DFT results

Crystal  Space group  System  Theory  Remark  Result
P2Se5  No. 14  -  DFT-HSE06  -  least vertical distance from the electrons' band to the next, near its edge, in HSE06, up to 5 eV 0.00 eV; mean mass of the heavier carrier in HSE06 2.42 mₑ
ordered Ga0.5Al0.5Te  No. 187  -  DFT-HSE06  -  least vertical distance from the electrons' band to the next, near its edge, in HSE06, up to 5 eV 0.23 eV
GeSbSe  No. 52  carriers: electrons  DFT-HSE06  -  least vertical distance from the electrons' band to the next, near its edge, in HSE06, up to 5 eV 0.06 eV; limited density-of-states mass of the electrons in HSE06 0.81 mₑ
Sm6MgGe2S14  No. 143  -  DFT-HSE06  without spin-orbit coupling  least vertical distance from the electrons' band to the next, near its edge, in HSE06, up to 5 eV 0.35 eV